Simulation summary

Within r2SCAN+U+rVV10, monoclinic AgCl4MnTl (P21/m) is found to have an antiferromagnetic ordering temperature of 3.7 K, a magnetic transition temperature from mean-field theory (MFT) of 6.4 K, an asymptotic Curie temperature of -8.7 K, a bandwidth of spin-wave excitations of 0.78 meV, a maximum magnon propagation speed of 0.46 km/s and a lowest spin-wave speed c_min of 0.21 km/s.

Within r2SCAN, orthorhombic ordered Zr0.25Ti0.25Hf0.5O2 (Immm) is found to have a lowest zone-center optical phonon frequency (negative if imaginary) of 62.02 cm-1.

rhombohedral AgBaMg2 (R3m) was studied in r2SCAN, where its hyperbolic bandwidth equals 0.00 eV and its average imaginary part of the interband relative permittivity (800–2500 nm) equals 29.

Within r2SCAN+rVV10, a P63/mmc Ti2AlC(0001)/P21 HZO(001) [ferroelectric hafnia (100)] junction (remark: this method failed a lab check: work of separation) is found to have a work per unit area to separate the interface into two free surfaces of 3.41 J m⁻².